Computed values

monoclinic CdSn2S2Br2 [No. 12] was studied in r2SCAN+rVV10, where its energy above the convex hull equals 26 meV/atom, its cohesive energy Ec equals 3.20 eV atom⁻¹, its ρ equals 4.84 g/cm3 and its SOC-corrected formation energy equals -0.713 eV atom⁻¹.
Within r2SCAN, Li2AcInS4 [I-42m] is found to have an energy above the convex hull of 23 meV/atom, a cohesive energy Ec of 4.24 eV atom⁻¹, a ρ of 4.52 g/cm3 and a SOC-corrected formation energy of -1.624 eV atom⁻¹.
triclinic C28H32NiP2S2 [No. 2] was studied in r2SCAN+rVV10, where its energy above the convex hull equals 132 meV/atom, its cohesive energy Ec equals 4.81 eV atom⁻¹ and its ρ equals 1.45 g/cm3.
rhombohedral Ba4PtO6 [No. 167] was studied in r2SCAN, where its energy above the convex hull equals 0.0 meV/atom, its cohesive energy Ec equals 5.17 eV atom⁻¹, its ρ equals 7.25 g/cm3 and its SOC-corrected formation energy equals -2.376 eV atom⁻¹.
Within r2SCAN+rVV10, Rb2Ag2ZrSe3S [P1] is found to have an energy above the convex hull of 24 meV/atom, a cohesive energy Ec of 3.93 eV atom⁻¹ and a ρ of 4.78 g/cm3.
monoclinic C12H16N3O2 [No. 15] was studied in r2SCAN+rVV10, where its energy above the convex hull equals 279 meV/atom, its cohesive energy Ec equals 4.63 eV atom⁻¹ and its ρ equals 1.39 g/cm3.
orthorhombic Mg2GaO2(BO3) [No. 55] was studied in r2SCAN, where its energy above the convex hull equals 0.0 meV/atom, its cohesive energy Ec equals 5.66 eV atom⁻¹ and its ρ equals 4.14 g/cm3.
Within r2SCAN, NaLiThF6 [P42nm] is found to have an energy above the convex hull of 109 meV/atom, a cohesive energy Ec of 5.30 eV atom⁻¹, a ρ of 4.76 g/cm3 and a SOC-corrected formation energy of -3.756 eV atom⁻¹.
triclinic C32H20N4 [No. 2] was studied in r2SCAN+rVV10, where its energy above the convex hull equals 234 meV/atom, its cohesive energy Ec equals 5.50 eV atom⁻¹ and its ρ equals 1.39 g/cm3.
Within r2SCAN, monoclinic Ba2Yb(BO3)2Cl [No. 11] is found to have an energy above the convex hull of 0.0 meV/atom, a cohesive energy Ec of 6.17 eV atom⁻¹, a ρ of 5.29 g/cm3 and a SOC-corrected formation energy of -3.112 eV atom⁻¹.
tetragonal Li2BeGeS4 [No. 82] was studied in r2SCAN, where its energy above the convex hull equals 0.0 meV/atom, its cohesive energy Ec equals 3.92 eV atom⁻¹ and its ρ equals 2.53 g/cm3.
Within r2SCAN+rVV10, monoclinic Tl2HfBr2Cl4 [No. 12] is found to have an energy above the convex hull of 2 meV/atom, a cohesive energy Ec of 3.85 eV atom⁻¹, a ρ of 5.75 g/cm3 and a SOC-corrected formation energy of -1.632 eV atom⁻¹.
trigonal CdGaIO6 [No. 163] was studied in r2SCAN, where its energy above the convex hull equals 0.0 meV/atom, its cohesive energy Ec equals 3.55 eV atom⁻¹, its ρ equals 6.17 g/cm3 and its SOC-corrected formation energy equals -1.067 eV atom⁻¹.
Within r2SCAN+rVV10, RbNa2YCl6 [R3] is found to have an energy above the convex hull of 36 meV/atom, a cohesive energy Ec of 3.93 eV atom⁻¹ and a ρ of 2.57 g/cm3.
Fr4HfSe4 [I-42m] was studied in r2SCAN+rVV10, where its energy above the convex hull equals 0.0 meV/atom, its ρ equals 5.86 g/cm3 and its SOC-corrected formation energy equals -1.469 eV atom⁻¹.
trigonal RbMnPuCl6 [No. 163] was studied in r2SCAN+U, where its energy above the convex hull equals 22 meV/atom and its ρ equals 3.35 g/cm3.